Computed values

Calculations on HfZr2CTe [Cmcm, orthorhombic] with r2SCAN meta-GGA yield a magnetic moment of 0.00 μB per formula unit. Calculations on MnTiF6 (manganese(II) hexafluorotitanate) [Fm-3m, cubic] with WC (remark: other calculations of this phase find no net moment) yield a magnetic moment of 5.00 μB per formula unit. Calculations on BaFe2P2I2 [Immm] with DFT (PBEsol) (remark: another spin order may be lower) yield a magnetic moment of 2.37 μB per formula unit. With r²SCAN+rVV10, we obtain for Cs4InI5 [R-3m, rhombohedral] a magnetic moment of 0.00 μB per formula unit. Calculations on Lu3Hf2TiC4 [P-3m1, trigonal] with r2SCAN meta-GGA (remark: the magnetic order is undecided) yield a magnetic moment of 0.3 μB per formula unit. With r2SCAN meta-GGA, we obtain for Y2NiN [Cmcm, orthorhombic] a magnetic moment of 0.00 μB per formula unit. With HSE06+D3, we obtain for BaMnO3 [P63mc] (remark: in its own antiferromagnetic order) a magnetic moment of 0.00 μB per formula unit. Calculations on CeRu5Al4 [C2/m, monoclinic] with DFT (PBE) yield a magnetic moment of 0.00 μB per formula unit.